Formula; Space group; Theory; Remark; Result
VNi2; Cmcm; v2-sregTM; other calculations of this phase find no net moment; magnetic moment 0.56 μB/formula unit
Ba2CoMoO6; Fm-3m, no. 225; DFT (PBEsol); other calculations of this phase find no net moment; total spin moment 3.0 μB per formula unit
PaIr3B2; P4/mmm, no. 123; r2SCAN meta-GGA; -; net moment per formula unit 0.00 μB
GdPtCu5; Pnma, no. 62; PBE+U; another spin order may be lower; magnetic moment 7.17 μB/formula unit
CaCuAs; P63/mmc; r2SCAN meta-GGA; -; total magnetization per formula unit 0.00 μB
YRh3B2; P6/mmm, no. 191; r2SCAN meta-GGA; -; net moment per formula unit 0.00 μB
AlCP2N3; P21/m; r2SCAN meta-GGA; -; magnetic moment 0.00 μB/formula unit
Ru2IrB2; P4/mbm, no. 127; r2SCAN meta-GGA; -; net moment per formula unit 0.00 μB
copper(I) tetracyanoborate; P-43m, no. 215; r2SCAN meta-GGA; -; total magnetization per formula unit 0.00 μB
AgIn4As3; P-3m1; r²SCAN+rVV10; -; magnetic moment 0.00 μB per formula unit
K2Ag2SiS4; Ibam, no. 72; r²SCAN+rVV10; -; total spin moment 0.00 μB/formula unit
MnCo5Zn2; I4/mmm, no. 139; HSE06 hybrid DFT; other calculations of this phase find no net moment; total magnetic moment 12.30 μB per formula unit
LuNiFeO4; R3m, no. 160; DFT (PBE); another spin order may be lower; magnetic moment per formula unit 4.92 μB
Y2CoCu; Amm2; r2SCAN meta-GGA; -; magnetic moment 0.61 μB/formula unit
K3Sb4O10(BO3); P-1, no. 2; r2SCAN meta-GGA; -; net magnetic moment 0.00 μB per formula unit
La3Ni3Si7; Amm2, no. 38; r2SCAN meta-GGA; -; magnetic moment 0.00 μB per formula unit
Cd2Sn2As3P; C2, no. 5; r²SCAN+rVV10; -; magnetic moment per formula unit 0.00 μB
VRe2; P-3m1, no. 164; r2SCAN meta-GGA; -; net magnetic moment 0.00 μB/formula unit
Li4Cu2Te3; I4/mmm, no. 139; r²SCAN+rVV10; -; magnetic moment 0.00 μB/formula unit
RbNi4O8; C2/m, no. 12; r²SCAN+rVV10; the magnetic order is undecided; magnetic moment 0.97 μB/formula unit
FePdF6; P-1, no. 2; r²SCAN+U; -; total magnetization per formula unit 4.0 μB
CrAl2; I41/amd, no. 141; HISS; another spin order may be lower; magnetic moment 3.51 μB/formula unit
Mn9Co8ZnAl18; C2/m, no. 12; r2SCAN meta-GGA; -; magnetic moment per formula unit 23.80 μB
HgNbO3; I41/amd, no. 141; r²SCAN+rVV10; -; total magnetic moment 0.00 μB/formula unit
SrInCl3; Cmc21, no. 36; r²SCAN+rVV10; -; total magnetic moment 0.00 μB/formula unit
AgZn2AlTe4; I-42m, no. 121; HSE06+D3; -; magnetic moment 0.00 μB/formula unit
silicon hexaboride; R-3m, no. 166; r2SCAN meta-GGA; -; net moment 0.55 μB/formula unit
MoPd9Au2; P4/mmm, no. 123; r2SCAN meta-GGA; -; total magnetization per formula unit 0.00 μB
copper(I) fluoride; P3121, no. 152; r2SCAN meta-GGA; -; total magnetization per formula unit 0.00 μB
Y8Si; P-3m1, no. 164; r2SCAN meta-GGA; the magnetic order is undecided; magnetic moment 0.2 μB per formula unit
Fe7Pt; Pmmm, no. 47; rVV10; another spin order may be lower; net magnetic moment 18.28 μB per formula unit
FeNi5; P4/mmm, no. 123; r2SCAN meta-GGA; another spin order may be lower; net moment per formula unit 6.27 μB